[r2SCAN+rVV10] Cs3Sr2UTe6 (C2/m, No. 12), for T = 300 K: median free path (heat carriers) = 18 nm, median speed (heat carriers) = 1.4 km/s, median lifetime (heat carriers) = 12 ps
[r2SCAN+rVV10] SrIn2Se4 (Cccm), at 600 K: median free path (heat carriers) = 13 nm, median speed (heat carriers) = 1.7 km/s, median lifetime (heat carriers) = 6.9 ps
[r2SCAN] SrTa2O6 (P4/mmm, No. 123), for T = 300 K: median free path (heat carriers) = 9.4 nm, median speed (heat carriers) = 3.5 km/s, median lifetime (heat carriers) = 2.7 ps
[r2SCAN+U] Mg14CoVO16 (P4/mmm, No. 123), for T = 300 K: median free path (heat carriers) = 180 nm, median speed (heat carriers) = 5.9 km/s, median lifetime (heat carriers) = 32 ps
[r2SCAN] Ba2InOsO6 (Fm-3m), at 300 K: median free path (heat carriers) = 18 nm, median speed (heat carriers) = 2.9 km/s, median lifetime (heat carriers) = 7.4 ps
[r2SCAN] Sr2NCl (R-3m, No. 166), for T = 600 K: median free path (heat carriers) = 6.3 nm, median speed (heat carriers) = 2.4 km/s, median lifetime (heat carriers) = 2.7 ps
[r2SCAN+U] SrZnNi(PO4)2 (P-1, No. 2), for T = 600 K: median free path (heat carriers) = 14 nm, median speed (heat carriers) = 3.0 km/s, median lifetime (heat carriers) = 4.0 ps
[r2SCAN] LaTaO4 (P2/c, No. 13), for T = 300 K: median free path (heat carriers) = 31 nm, median speed (heat carriers) = 2.7 km/s, median lifetime (heat carriers) = 10 ps
[r2SCAN] IrP2O7 (P-1, No. 2), for T = 300 K: median free path (heat carriers) = 56 nm, median speed (heat carriers) = 3.2 km/s, median lifetime (heat carriers) = 14 ps
[r2SCAN] Nb3S4 (P63/m, No. 176), for T = 300 K: median free path (heat carriers) = 41 nm, median speed (heat carriers) = 2.8 km/s, median lifetime (heat carriers) = 15 ps
[r2SCAN] YScO2(O2) (Cm, No. 8), for T = 600 K: median free path (heat carriers) = 15 nm, median speed (heat carriers) = 3.9 km/s, median lifetime (heat carriers) = 3.3 ps
[r2SCAN+U] BiCrSnO6 (P42nm, No. 102), for T = 600 K: median free path (heat carriers) = 43 nm, median speed (heat carriers) = 3.3 km/s, median lifetime (heat carriers) = 12 ps
[r2SCAN+U] Ba2CoNbO6 (I4/mmm, No. 139), for T = 600 K: median free path (heat carriers) = 3.4 nm, median speed (heat carriers) = 3.1 km/s, median lifetime (heat carriers) = 1.9 ps
[r2SCAN+rVV10] ZnInAlTe2Se2 (P1), at 300 K: median free path (heat carriers) = 90 nm, median speed (heat carriers) = 1.9 km/s, median lifetime (heat carriers) = 43 ps
[r2SCAN+rVV10] La3YS6 (R-3, No. 148), for T = 600 K: median free path (heat carriers) = 35 nm, median speed (heat carriers) = 2.1 km/s, median lifetime (heat carriers) = 16 ps
[r2SCAN+U] Ba2MnNbO6 (C2/c, No. 15), for T = 300 K: median free path (heat carriers) = 58 nm, median speed (heat carriers) = 3.2 km/s, median lifetime (heat carriers) = 16 ps